Computed values

rev-vdW-DF2 predicts that dithionitronium hexafluoroarsenate ((NS2)(AsF6)) (space group C2/m, no. 12) has a cell volume V of 319.2 Å³ and a number of atoms in the cell of 20. DFT (PBEsol) predicts that CaNb2S6 (space group C2/m, no. 12) has a unit cell volume (Z = 2) of 425.5 Å³. SevenNet-l3i5 (machine-learned potential) gives Ta2Zr3C5 (space group P-6m2, no. 187) a unit cell volume (10 atoms) of 129.3 Å³ and a volume per atom of 12.93 Å³. DFT (PBEsol) gives Rb3KThSe4 (space group P1) a unit cell volume (Z = 2) of 692.3 Å³. r2SCAN meta-GGA predicts that Li2NbPO6 (space group R-3, no. 148) has a unit-cell volume (hexagonal axes, Z = 3) of 266.0 Å³. SevenNet-0+D3(BJ) (machine-learned potential) gives cubic inverse perovskite Ca3SiO a unit cell volume (5 atoms) of 100.9 Å³. r2SCAN+rVV10 predicts that KSn3OsF3 (space group Pm-3m, no. 221) has a unit cell volume of 142.1 Å³, a number of atoms in the cell of 8 and a volume per atom of 17.76 Å³. r2SCAN+rVV10 gives FeMoF6 (space group R-3, no. 148) a cell volume (hexagonal axes) of 302.6 Å³ and a number of atoms in the cell of 24. PET-OMat-S (machine-learned potential) gives Ba4MgZn3Al2 (space group Cm, no. 8) a unit-cell volume of 634.4 Å³ and a number of atoms in the cell of 20. DFT (PBE) gives LaCo9Ge4 (space group I4/mcm, no. 140) a unit cell volume of 742.0 Å³ and a number of formula units Z of 4. HSE06 hybrid DFT predicts that LiGaAl2O2N2 (space group P-4m2, no. 115) has a volume of the conventional unit cell (Z = 1) of 83.04 Å³. SevenNet-0 (machine-learned potential) predicts that CoIn2 (space group I4/mcm, no. 140) has a unit cell volume of 229.4 Å³ and a number of formula units Z of 4. r2SCAN+U+rVV10 gives NH4Fe(HPO3)2 (space group P63mc) a unit cell volume of 312.6 Å³ and a number of atoms in the cell of 32. DFT (PBE) predicts that LiBe2H5 (space group P2, no. 3) has a cell volume V (16 atoms) of 143.5 Å³ and a volume per atom of 8.970 Å³. r2SCAN+rVV10 gives Sc2BeC2 (space group I4/mmm, no. 139) a volume of the conventional unit cell (10 atoms) of 126.2 Å³. SevenNet-0 (machine-learned potential) predicts that Sr2InTaO6 (space group Fm-3m, no. 225) has a conventional cell volume (40 atoms) of 563.6 Å³. HSE06 hybrid DFT predicts that InGa2PSb2 (space group Cm, no. 8) has a unit cell volume (Z = 2) of 335.3 Å³ and a volume per atom of 27.94 Å³. rVV10 gives silver(I) cyanide (AgCN) (space group R3m, no. 160) a unit cell volume (hexagonal axes) of 159.9 Å³ and a number of formula units Z of 3. r2SCAN meta-GGA predicts that Sr2Pt2Al (space group Ibam, no. 72) has a cell volume V (20 atoms) of 533.2 Å³. r2SCAN+U gives LaCo2AlO5 (space group P4/n, no. 85) a cell volume of 219.4 Å³ and a number of formula units Z of 2. r2SCAN+rVV10 predicts that MgZnTe2 (space group P-4m2, no. 115) has a unit cell volume (4 atoms) of 122.8 Å³. HSE06 hybrid DFT predicts that CrGe2 (space group I4/mmm, no. 139) has a cell volume (6 atoms) of 80.28 Å³. DFT (PBEsol) predicts that VFeC (space group P3m1) has a cell volume of 29.42 Å³, a number of formula units Z of 1 and a volume per atom of 9.808 Å³. HSE06 hybrid DFT gives RuGa2Al6 (space group P-62m) a volume of the unit cell (Z = 1) of 143.6 Å³.